DFT results

BO3W (space group No. 167); hybrid DFT (HSE06); calculated band gap: 2.60 eV
F2RuS (space group No. 4); r2SCAN+rVV10; mass density: 4.85 g/cm3; energy relative to the most stable decomposition products: 38 meV per atom; atomisation energy per atom: 4.34 eV per atom; DOS at the Fermi level: 0.07 per eV per atom
SnTi2 (space group No. 194), P = 8 GPa; PBEsol+SOC (remark: doubtful: the average over energy may be far from the value at the Fermi level itself, and can even change the other way); DOS within ~0.2 eV of EF: 0.566 states/eV per atom
TiCl2 (space group P63/mmc); HSE06+D3; enthalpy of formation: -1.76 eV per atom; vs experiment: TiCl2 (P-3m1): formation enthalpy -513.8 kJ/mol (298 K)
AgF5Sr (space group No. 15); DFT (r2SCAN); average Bader volume per Ag atom: 12.5 Å^3; average Bader volume per Sr atom: 17.2 Å^3; average Bader volume per F atom: 17.1 Å^3
ScSrZn17 (space group No. 160); DFT (r2SCAN); average net Bader charge per Sr atom: 1.28 e; average net Bader charge per Sc atom: 1.53 e; average net Bader charge per Zn atom: -0.16 e
RaAu2S2 (space group I41/amd); hybrid DFT (HSE06); calculated direct band gap: 2.73 eV
C8H14ClN3O4 (space group No. 2); r2SCAN+rVV10; nitrogen 2p occupation number per atom: 3.2; N 2p-band center vs. VBM (occupied states): -6.15 eV; chlorine 3p occupation number per atom: 5.7; Cl 3p-band center vs. VBM (occupied states): -0.26 eV